With rev-vdW-DF2, we obtain for HfS₁₆Sn₃Zr₄ (C2/m, #12) a cell volume (48 atoms) of 1092 Å³.

With MACE-MPA-0 (machine-learned potential), we obtain for URhIn (P-62m) a volume of the unit cell of 188.8 Å³ and a number of atoms in the cell of 9.

Calculations on AlN₆Sc₂Y₃ (P2/m, #10) with PBE yield a unit-cell volume (12 atoms) of 152.3 Å³ and a volume per atom of 12.69 Å³.

With PET-OMAD-S (machine-learned potential), we obtain for L12 Ag₃Mg a conventional cell volume of 67.71 Å³ and a number of atoms in the cell of 4.

With PBEsol, we obtain for C₄Ti₃W (C2/m, #12) a conventional cell volume of 159.4 Å³ and a number of atoms in the cell of 16.

Calculations on Mg₃N₂ (P-3m1, #164) with r²SCANh yield a cell volume of 56.70 Å³ and a number of atoms in the cell of 5.

With r²SCAN+rVV10, we obtain for Ba2Pt2I (P63/mmc) a unit cell volume of 331.2 Å³, a number of formula units Z of 2 and a volume per atom of 33.12 Å³.

Calculations on BGd₅Si₃ (P6₃/mcm, #193) with r²SCAN yield a unit cell volume (Z = 2) of 416.3 Å³ and a volume per atom of 23.13 Å³.